Computed values

formula; space group; case; theory; remark; maximum PF/τ at 300 K [×10¹⁰ W/(m K² s)]; maximum PF/τ at 600 K [×10¹⁰ W/(m K² s)]; maximum PF/τ at 900 K [×10¹⁰ W/(m K² s)]
wurtzite ZnS; P63mc; holes; HSE06 with spin–orbit coupling; -; 9.8; 32; 59
SnW2O8; P2/c, #13; hole transport; HSE06 with spin–orbit coupling; The holes are so heavy that they may hop rather than move in bands, which the calculation assumes; 15; 19; 20
ZnIn2TeSe3; P1; electrons; HSE06 with spin–orbit coupling; -; 1.5; 4.9; 12
SnSiO3; R-3, #148; electron carriers; r2SCAN with spin–orbit coupling; -; 19; 38; 55